r²SCAN+U+rVV10 and HSE06 gives V₆O₅F₁₉ in Cm, no. 8 (remark: signs depend on the cell's orientation) a piezoelectric stress coefficient e11 of 0.55 C/m², a piezoelectric stress coefficient e12 of 0.04 C/m², a piezoelectric stress coefficient e13 of 0.33 C/m², a piezoelectric stress coefficient e15 of 2.00 C/m², a piezoelectric stress coefficient e24 of -0.08 C/m² and a piezoelectric stress coefficient e26 of 0.01 C/m².